According to r2SCAN, CdKLiTe2 in I-4m2 has a volume of the conventional unit cell of 315.4 Å³, a number of atoms in the cell of 10 and a volume per atom of 31.54 Å³.

According to SevenNet-l3i5 (machine-learned potential), ordered Mg1.5Cd0.5NiTe3 in Pm has a volume of the conventional unit cell of 360.0 Å³ and a number of atoms in the cell of 12.

According to r2SCAN, LaLuO3 in P-6m2 has a volume of the conventional unit cell (Z = 1) of 100.2 Å³ and a volume per atom of 20.04 Å³.

According to MACE-MPA-0 (machine-learned potential), Gd2O2Te in I4/mmm has a volume of the conventional unit cell of 199.9 Å³, a number of atoms in the cell of 10 and a volume per atom of 19.99 Å³.

According to LDA, Ag2BrCs3 in P4/mmm has a volume of the conventional unit cell of 218.4 Å³ and a number of atoms in the cell of 6.

According to PBEsol, rock-salt InSb has a volume of the conventional unit cell of 220.2 Å³, a number of atoms in the cell of 8 and a volume per atom of 27.53 Å³.

According to r2SCAN, HgKP in P6_3/mmc has a volume of the conventional unit cell of 166.0 Å³ and a number of formula units Z of 2.

According to SevenNet-0 (machine-learned potential), FeIn in P6/mmm has a volume of the conventional unit cell (6 atoms) of 114.1 Å³.

According to r2SCAN, Ir2O8Sr3 in P-6 has a volume of the conventional unit cell (Z = 3) of 552.6 Å³ and a volume per atom of 14.17 Å³.

At the PBEsol level, AsGa3Sb2 in Imm2 shows a volume of the conventional unit cell (Z = 2) of 317.8 Å³.

According to PET-OMat-S (machine-learned potential), Al2Ru in I4/mmm has a volume of the conventional unit cell of 84.07 Å³ and a number of formula units Z of 2.

According to PET-OMat-S (machine-learned potential), CaSbSc in P4/nmm has a volume of the conventional unit cell of 165.9 Å³ and a number of atoms in the cell of 6.

According to vdW-DF3-opt2, α-SnO in P4/nmm has a volume of the conventional unit cell of 71.36 Å³ and a number of formula units Z of 2.

According to PBEsol, CGe2Si6Sn in Cm has a volume of the conventional unit cell of 392.7 Å³ and a number of formula units Z of 2.

At the r2SCAN level, Ag3Cd2CuGe2S4Se4 in C2 shows a volume of the conventional unit cell (32 atoms) of 760.2 Å³ and a volume per atom of 23.76 Å³.

According to r2SCAN, As3Ba2Pt4Sn in P-4m2 has a volume of the conventional unit cell of 218.2 Å³ and a number of atoms in the cell of 10.